Calculated properties

Calculations on Rb3S2F [P4/mmm] with derived from G0W0@HSE06 yield a ΔE_g (G₀W₀ − HSE06) of 1.77 eV.